Simulation summary

r2SCAN predicts that Sn-119 Moessbauer spectrometry of tetragonal Sc3Ru2Sn in P4/mmm has a Sn isomer shift δ (vs. CaSnO3 or SnO2) of 1.89 mm/s, a quadrupole splitting ΔE_Q of Sn of 0.55 mm/s, an EFG V_zz (Sn) of -6.59 ×10²¹ V/m² and an asymmetry parameter η of the Sn EFG tensor of 0.00.

r2SCAN+U+rVV10 gives cubic Rb2CdVCl6 in Fm-3m an energy above the hull (EAH) of 33 meV/atom and a density of 3.48 g/cm3.

r2SCAN+rVV10 predicts that C3H9N3O2 in P212121 has an occupation n_2p per C atom of 2.3, an occupied C 2p band center relative to the valence band maximum of -5.35 eV, an occupation n_1s per H atom of 0.6, an occupied H 1s band center relative to the valence band maximum of -6.17 eV, an occupation n_2p per O atom of 4.7 and an occupied O 2p band center relative to the valence band maximum of -2.67 eV.

r2SCAN gives monoclinic HfFe2Co2Al8 in C2/m a modulus of rigidity of 98 GPa and an elastic modulus of 238 GPa.

HSE06 gives rhombohedral RaSr4Cl10 in R-3m a calculated smallest valence-to-conduction band separation at the same k-point of 6.79 eV, a calculated band-gap energy (incl. SOC) of 6.49 eV and a calculated minimum direct band gap with spin-orbit coupling of 6.76 eV.

PBEsol predicts that cubic CsVN2 in Fd-3m has a G_VRH of 44.97 GPa, a Young's modulus E in the Hill approximation of 119.1 GPa, a c11 of 153.3 GPa, a c12 of 92.90 GPa and a c44 of 58.73 GPa.

r2SCAN gives tetragonal HfRh4Zn3 in P4/mmm an average partial charge on hafnium by Bader partitioning of 1.74 e, an average partial charge on rhodium by Bader partitioning of -0.72 e and an average partial charge on zinc by Bader partitioning of 0.38 e.

r2SCAN with HSE06 band edges gives the O vacancy (VO) in tetragonal MgHfMoO6 in P42nm (Wyck. 4c, x/a = 0.21, y/b = 0.21, z/c = 0.17) (remark: further charges may be stable) a charge-state transition level (+2/+1) referenced to the VBM of 2.20 eV and a charge-state transition level (+2/+1) under the CBM of 0.88 eV.

r2SCAN gives La2NiIr3As4 in P-4m2 a shortest Ir–As distance of 2.45 Å, a shortest Ni–As distance of 2.53 Å and a shortest La–As distance of 3.27 Å.

r2SCAN+rVV10 gives cubic Rb2CdGeCl6 in Fm-3m an energy above the hull (EAH) of 42 meV/atom, an atomisation energy per atom of 3.15 eV/atom and a density of 3.37 g/cm3.

r2SCAN gives tetragonal Ti2PdNiZn2In2 in P-4m2 (remark: without LO-TO splitting) a top zone-centre optical mode of 254 cm⁻¹.

r2SCAN gives tetragonal YCu2Si2 in I4/mmm a median phonon energy weighted by contribution to the resistivity at 77 K of 16 meV.

r2SCAN predicts that Cu2MgSiSe4 in Pmn21 has an electronic contribution to the dielectric constant of 7.05, a lattice contribution to the permittivity ε_latt of 1.94, a refractive index n of 2.66, a birefringence magnitude of 0.103, a reflectivity below the band gap of 0.205 and a clamped-ion polarisability of 28.0 Å³ per formula unit.

r2SCAN+U gives monoclinic BaV2MoO8 in C2/m a hole effective mass along b of 2.0 m0 and an effective mass of holes at 3° to the a-axis of 7.7 m0.

r2SCAN predicts that Zn2SiO4 in R-3 has an electron mass m* in the basal (ab) plane of 0.40 m0 and an effective electron mass in the c direction of 0.38 m0.

r2SCAN+rVV10 predicts that the CuSe2(001)/Ag3Sn(100) interface has a work per unit area to separate the interface into two free surfaces of 1.08 J m-2, a shortest interfacial contact distance of 2.62 Å and a work function difference (CuSe2 minus Ag3Sn) of 0.68 eV.

r2SCAN with spin–orbit coupling gives trigonal Ni2RuRh2 in P-3m1 an orbital magnetic moment of nickel with spins along c of 0.062 μB and a m_L(Ni) with spins along the a direction of 0.062 μB.

HSE06 predicts that W in place of Ni at the interface of NiSi(100) on Si(111) (1.3×10¹⁴ per cm²) (remark: the contact is strongly strained; an idealized interface; the same calculation in r2SCAN failed its lab check) has a relative energy for Ni-site substitution in the fourth NiSi atomic layer (main interface site = 0) of 0.00 eV and a relative energy (Ni site in bulk-like NiSi vs. main interface site) of 0.84 eV.

r2SCAN gives a (010)-oriented monoclinic MgSb4O11 surface in C2 (remark: may be polar) a surface energy of 1.44 J m-2.

r2SCAN+rVV10 gives tetragonal Ca2FeCoB2 in P-4m2 a highest spin moment in any atom-centred sphere of 0.99 μB.

r2SCAN predicts that the 119Sn Mössbauer spectrum of La4SnSi in P21/m has a Sn isomer shift δ (vs. CaSnO3 or SnO2) of 1.84 mm/s.

PBE+D3 gives BaNiF4 in Cmc21 a total (electronic + ionic) dielectric constant of 11.9.

PBEsol predicts that cubic ScNi4Au in F-43m (uniaxial [111] strain of +1.2%) has a cell volume per atom of 12.7 Å^3/atom.

PBEsol gives orthorhombic NbMoSiGe in Pmm2 a density of 7.692 g/cm3, an average distance from each atom to its closest neighbor of 2.568 Å, a lattice parameter along the a axis of 3.034 Å, a lattice constant b of 7.613 Å, a cell length c of 5.414 Å and a mean bond length between the Nb site and its 12 nearest neighbours of 2.872 Å.